Calculated properties

When Fm-3m LaTe (100)/P-4m2 InGaP2 (001) [zincblende (100)] is calculated with r2SCAN+rVV10 with HSE06 band edges (remark: this method failed a lab check: a barrier's change between two metals on one substrate), the n-type Schottky barrier is 0.55 eV and the p-type Schottky barrier is 1.23 eV.
When Na2K3CsSb2 (P3m1) is calculated with r2SCAN+rVV10, the energy above hull (E_hull) is 25 meV per atom, the cohesion energy is 1.99 eV per atom, the mass density is 2.87 g cm⁻³ and the formation energy per atom including spin-orbit coupling is -0.568 eV per atom.
We ran r2SCAN meta-GGA on ascharite (Mg2B2O6H2) and found that its average Bader volume of Mg is 4.7 Å³, its average Bader volume of H is 1.6 Å³, its average Bader volume of B is 1.5 Å³ and its average Bader volume of O is 14.3 Å³.
We ran DFT (PBEsol) on Al2CuAg (Cm) and found that its lowest optical phonon frequency at Γ (imaginary shown as negative) is 103.0 cm^-1, its electron-phonon coupling constant λ is 0.385 and its electronic MFP λe (T = 300 K) is 11.81 nm.
When PbGeTeO6 (P312) is calculated with r2SCAN meta-GGA, the E_form is -1.4 eV per atom.
When CrYTlCl6 (C2) is calculated with r2SCAN+U+rVV10, the energy above hull (E_hull) is 43 meV per atom, the mass density is 3.50 g cm⁻³ and the formation energy per atom including spin-orbit coupling is -1.832 eV per atom.
When AlFe2Ba2F11 (P3_2) is calculated with r2SCAN+U, the electron band mass is 30.00 m_e.
We ran r2SCAN with spin–orbit coupling on electron transport in stannite HgCu2GeS4 (I-42m) (remark: The undoped crystal's own electrons and holes change the coefficient by 10 μV/K or more up to 10¹⁸ per cm³ at 600 K and up to 10¹⁹ at 900 K, and the second set's often at heavier doping and lower temperature too. Those values hang on the gap, and on giving electrons and holes the same relaxation time. r2SCAN usually makes a gap too narrow. HSE06 gives these bands a gap of 1.09 eV) and found that its maximum power factor per unit relaxation time (PF/τ) at 300 K is 1.8 ×10¹⁰ W/(m K² s), its maximum power factor per unit relaxation time (PF/τ) at 600 K is 7.8 ×10¹⁰ W/(m K² s) and its maximum power factor per unit relaxation time (PF/τ) at 900 K is 18 ×10¹⁰ W/(m K² s).
We ran r2SCAN meta-GGA on Mg2Pt3Zn (Cmmm) and found that its E_form is -0.8 eV per atom.
When HfAg2TeO6 (R3) is calculated with r2SCAN with spin–orbit coupling (remark: The undoped crystal's own electrons and holes change the coefficient by 10 μV/K or more up to 10¹⁹ per cm³ at 900 K, and the second set's often at heavier doping and lower temperature too. Those values, of which some even have their sign reversed, hang on the gap, and on giving electrons and holes the same relaxation time. r2SCAN usually makes a gap too narrow. HSE06 gives these bands a gap of 2.31 eV), the S_undoped(900 K) is -553 μV/K.
When Au2Li2KAs2 (R-3m) is calculated with r2SCAN meta-GGA, the electric field gradient Vzz at K is -0.64 ×10²¹ V/m², the asymmetry parameter of the electric field gradient at K is 0.00, the K quadrupolar coupling magnitude is 0.933 MHz, the position of the highest-frequency peak in the potassium NQR spectrum is 0.466 MHz, the electric field gradient Vzz at Li is -0.01 ×10²¹ V/m² and the electric field gradient Vzz at As is -20.5 ×10²¹ V/m².
We ran r2SCAN with HSE06 band edges on Bi on C's site in C (Fd-3m) and found that its emission FWHM at 300 K for hole capture in charge state 0 is 0.39 eV.